DFT results

Crystal; Symmetry; Functional; Result
Ca₂Au₂AsP; C2/m; PET-OMat-S+D3(BJ) (machine-learned potential); "volume of the conventional unit cell 501.4 Å³; number of formula units Z 4"
Li₃Cu₃MnO₈; R3̄m; r2SCAN+U; "unit cell volume (hexagonal axes) 412.6 Å³; number of formula units Z 3"
TiNbH₄; P4/mmm; PBE; volume of the unit cell (Z = 1) 45.65 Å³
In₃Bi₂; P3̄m1; HSE06; "unit cell volume 163.4 Å³; number of atoms in the cell 5"
Hf4FeN2; Cmcm; r²SCAN; volume of the unit cell (28 atoms) 404.9 Å³
LaCe₅CoSn₂; Amm2; PBEsol; "unit-cell volume 454.4 Å³; number of atoms in the cell 18; volume per atom 25.25 Å³"
W₂Mo₅; R3̄m; PBEsol; "volume of the conventional unit cell (hexagonal axes) 323.2 Å³; number of atoms in the cell 21"
Sc₂CN; P4/mmm; optB88-vdW; "conventional cell volume 48.30 Å³; number of formula units Z 1"
GeBi₂Te₄; R3̄m; vdW-DF-cx; "conventional cell volume (hexagonal axes) 685.6 Å³; number of atoms in the cell 21"
rock-salt strontium sulfide; Fm3̄m; PBE; unit cell volume (8 atoms) 224.5 Å³
C15 NaPt₂; Fd3̄m; r²SCAN; "unit-cell volume 422.9 Å³; number of formula units Z 8"
Mn₂CoPt₂Fe₃; Amm2; PBEsol; volume of the conventional unit cell (Z = 2) 203.3 Å³
SrTaS₃; Pnma; r²SCAN; unit-cell volume (Z = 4) 424.8 Å³
TiMnRh₂; P4/mmm; SevenNet-l3i5 (machine-learned potential); "unit cell volume 58.66 Å³; number of formula units Z 1"
NaLiMnSe₂; P3m1; r²SCAN; "conventional cell volume 108.7 Å³; number of atoms in the cell 5"
Ra₂BaBr₆; I4/mmm; r2SCAN+rVV10; "volume of the unit cell 707.6 Å³; number of formula units Z 2"